Computed values

orthorhombic MnFe5Pt2 (Pmmm) | DFT (r2SCAN) | density 11.21 g/cc | mean NN distance 2.582 angstrom | cell parameter a 3.950 angstrom | b-axis lattice constant 3.952 angstrom | cell length c 6.877 angstrom | average Pt-site bond length (14 nearest neighbors) 2.786 angstrom